Compound, Space group, Method, Electron effective mass m* [m₀]
Ga2BNP2, Cm, MS0, 0.35
MgPbF₆, Fm-3m, r²SCAN, 0.65